Calculations on STe₆Zn₇ in #119 with HSE yield a computed smallest direct gap of 2.107 eV. Calculations on zirconium hopping between interstitial positions in wurtzite GaN (4+ charge state) with CCSD(T) embedded in RPA+ (remark: In r2SCAN a form with the displaced host atom further from the guest, or the host further rearranged, lies up to 0.2 eV below the lowest compact form; this method missed its lab check) yield a diffusion barrier in the (0 0 1) plane of 1.58 eV.